Formula, Symmetry, Theory, Result
Hg2Cd3S5, No. 119, MS2, unit cell volume 513.4 Å³; number of formula units Z 2
ordered InAs0.75P0.25, No. 8, PET-OMat-S (machine-learned potential), unit cell volume 461.6 Å³; number of atoms in the cell 16
TbBS3, No. 176, DFT-r2SCAN, unit cell volume (10 atoms) 227.5 Å³; volume per atom 22.75 Å³
Al2In4PAs5, No. 156, DFT-PBEsol, unit cell volume (12 atoms) 310.6 Å³
Au3RhTa2, No. 6, DFT-PBEsol, unit cell volume 98.06 Å³; number of atoms in the cell 6; volume per atom 16.34 Å³
HgZn2LaSi, No. 107, HISS, unit cell volume (10 atoms) 203.9 Å³
1T-PtS2, No. 164, MS2, unit cell volume 63.90 Å³; number of atoms in the cell 3; volume per atom 21.30 Å³
ZnRu3V2, No. 123, PET-MAD-S 1.6 (machine-learned potential), unit cell volume 80.77 Å³; number of formula units Z 1
GaNiMn2N, No. 123, DFT-PBEsol, unit cell volume 52.69 Å³; number of formula units Z 1; volume per atom 10.54 Å³
AlCuPt2, No. 99, DFT-r2SCAN, unit cell volume (4 atoms) 56.73 Å³
WNbS4, No. 6, r2SCAN+rVV10, unit cell volume 112.1 Å³; number of atoms in the cell 6
LiPdGa2, Fm-3m, SevenNet-l3i5 (machine-learned potential), unit cell volume (16 atoms) 238.0 Å³
InTlK2Sb2, No. 8, DFT-PBEsol, unit cell volume (Z = 2) 434.9 Å³
MgBaAsF, No. 129, DFT-r2SCAN, unit cell volume (8 atoms) 185.7 Å³
Pd3Pt3Sb2, No. 119, DFT-PBEsol, unit cell volume (16 atoms) 258.4 Å³
Ga5N4As, No. 119, PET-OMAD-S (machine-learned potential), unit cell volume 263.7 Å³; number of formula units Z 2
AlIn3P2Sb2, No. 156, DFT-PBEsol, unit cell volume 227.6 Å³; number of formula units Z 1
ordered Zr0.5Ti0.5O2, No. 4, PET-OMAD-S (machine-learned potential), unit cell volume 126.7 Å³; number of atoms in the cell 12
RuW3Ta4, No. 69, DFT-PBEsol, unit cell volume (Z = 8) 1041 Å³
MoW3Se8, No. 44, rVV10, unit cell volume 512.9 Å³; number of formula units Z 2
RbBBr4, Pmn21, r2SCAN+rVV10, unit cell volume (12 atoms) 387.5 Å³
Zn2GeO4, No. 65, DFT-PBEsol, unit cell volume (Z = 2) 146.2 Å³
AlIn2As2Sb, No. 12, PET-OMAD-S (machine-learned potential), unit cell volume 271.2 Å³; number of atoms in the cell 12
Mg2CdY3Au2Ag, Amm2, rMS-RPBEl, unit cell volume 414.4 Å³; number of formula units Z 2